Simulation summary

With revTPSS, we obtain for a sheet of InSbSSe2 (P3m1) (2 layers) a hole mass (harmonic mean over directions) of 0.422 m_e. Calculations on C8H18N2O4 (No. 12) (at 1 GPa) with rVV10 (remark: doubtful) yield a hole mass (harmonic mean over directions) of 4.082 m_e. Calculations on LiScRhSb (F-43m) with DFT-r2SCAN yield a hole mass (harmonic mean over directions) of 0.329 m_e, a shear modulus (Hill average) of 60.49 GPa, a Young's modulus (Hill average) of 154.7 GPa, an elastic constant C11 of 166.5 GPa and an elastic constant C12 of 91.56 GPa. With DFT-PBEsol, we obtain for LuSiO (No. 166) (+2.25% shear strain between [11-20] and [1-100]) a hole mass (harmonic mean over directions) of 0.543 m_e, an energy relative to the unstrained cell of 1.667 meV/atom and a shear stress of 1.492 GPa. With DFT-r2SCAN, we obtain for Mg3Ge2CN6 (No. 12) a hole mass (harmonic mean over directions) of 0.963 m_e. Calculations on NaBiSeTe (No. 160) with DFT-HSE06 (remark: doubtful) yield a hole mass (harmonic mean over directions) of 0.572 m_e. With DFT-PBEsol, we obtain for Cu2MnCl4 (No. 82) a hole mass (harmonic mean over directions) of 1.263 m_e, a largest spin moment on one atom of 4.164 μB, a shear modulus (Hill average) of 4.95 GPa, a Young's modulus (Hill average) of 14.13 GPa, an elastic constant C11 of 36.78 GPa and an elastic constant C12 of 31.89 GPa. Calculations on Ba2SrAl2AsP3 (Cm) with DFT-r2SCAN (remark: doubtful) yield a hole mass (harmonic mean over directions) of 0.436 m_e. Calculations on TiGeO4 (P21) (2 + 2 superlattice) with DFT-PBEsol (remark: doubtful) yield a hole mass (harmonic mean over directions) of 2.610 m_e. With DFT-PBEsol, we obtain for GdAuF6 (R-3) (remark: doubtful) a hole mass (harmonic mean over directions) of 1.822 m_e. Calculations on SrLiCuO2 (P-4m2) (2 + 2 superlattice) with rSCAN yield a hole mass (harmonic mean over directions) of 1.195 m_e. With r2SCAN+rVV10, we obtain for C6H10S2 (No. 14) (-0.75% biaxial strain in the (001) plane) a hole mass (harmonic mean over directions) of 1.370 m_e.